Calculated properties

1. TaNb2Ru (space group F-43m): DFT (PBEsol) unit cell volume (16 atoms) 260.3 Å³
2. SbVO4 (space group I4_1/a): DFT (PBEsol) unit cell volume 285.4 Å³, number of atoms in the cell 24
3. Cs5Pb3F11 (space group Ima2): DFT (r2SCAN) unit cell volume (Z = 4) 1825 Å³
4. cubic Cu2Se (space group Fm-3m): DFT (r2SCAN) unit cell volume (Z = 4) 192.8 Å³
5. GaAl4As5 (space group Imm2): DFT (PBE) unit cell volume 471.8 Å³, number of formula units Z 2
6. YPd2Sn (space group Fm-3m): DFT (PBEsol) unit cell volume 300.0 Å³, number of atoms in the cell 16
7. face-centered cubic Pt: MACE-MPA-0 (machine-learned potential) unit cell volume (4 atoms) 62.88 Å³
8. SrIrH7 (space group P2_12_12): r²SCAN+rVV10 unit cell volume (Z = 2) 170.8 Å³, volume per atom 9.490 Å³
9. Zr4PdHg (space group P4/mmm): hybrid DFT (HSE06) unit cell volume 127.1 Å³, number of atoms in the cell 6, volume per atom 21.19 Å³
10. TiRuNiAl (space group P4mm): DFT (PBEsol) unit cell volume (Z = 1) 52.52 Å³
11. Sc6CuGa2 (space group P-62m): MACE-MPA-0 (machine-learned potential) unit cell volume 186.5 Å³, number of atoms in the cell 9
12. Ce3Pd3Bi4 (space group I-43d): DFT (LDA) unit cell volume 945.2 Å³, number of atoms in the cell 40
13. Mn2Co3Ge (space group P-3m1): DFT (r2SCAN) unit cell volume (Z = 2) 137.8 Å³
14. TlCo2SbO6 (space group C2/m): r²SCAN+rVV10 unit cell volume 289.2 Å³, number of formula units Z 2
15. ZnHfO3 (space group P6_3mc): DFT (r2SCAN) unit cell volume (10 atoms) 117.4 Å³
16. TiMo4 (space group C2/m): DFT (r2SCAN) unit cell volume 156.8 Å³, number of formula units Z 2
17. Na2CdGeSe3S (space group Cm): DFT (r2SCAN) unit cell volume (Z = 2) 380.0 Å³, volume per atom 23.75 Å³
18. cubic double perovskite La2CoFeO6: DFT (PBE) unit cell volume (40 atoms) 463.3 Å³
19. ScInN2 (space group Imma): SevenNet-l3i5+D3(BJ) (machine-learned potential) unit cell volume 384.7 Å³, number of formula units Z 8
20. wurtzite CuCl (space group P6_3mc): r²SCAN+D3(BJ) unit cell volume (4 atoms) 75.41 Å³
21. AgInTe2 (space group I-42d): PET-MAD-S 1.6 (machine-learned potential) unit cell volume (Z = 4) 544.8 Å³
22. La3ScI4Br4 (space group Cm): vdW-DF-C09 unit cell volume (Z = 2) 808.5 Å³
23. LuCoS (space group F-43m): DFT (PBE) unit cell volume 194.9 Å³, number of atoms in the cell 12
24. Zn5S3Se2 (space group I-4m2): DFT (LDA) unit cell volume 403.8 Å³, number of formula units Z 2